Computed values

PBE predicts that Mn3CoSi4 in R3 has a unit cell volume (hexagonal axes) of 271.6 Å³ and a number of atoms in the cell of 24.